a learned potential, on a structure that it relaxed and DFT didn't run on In1 Sc1 Zr2 (space group P4/mmm, no. 123), partner: MgO(001), face: (1 1 1) finished: work of adhesion at the interface with MgO(001) by machine-learned force field (MLFF-optimised geometry, not DFT-optimised) = 0.60 J m⁻², wetting ratio W_ad/2γ with MgO(001) (ML potential at its own optimized geometry, not DFT-optimized) = 0.18, excess energy per unit area of the interface with MgO(001) by a machine-learned force field (MLFF-relaxed, not DFT-relaxed) = 2.25 J m⁻²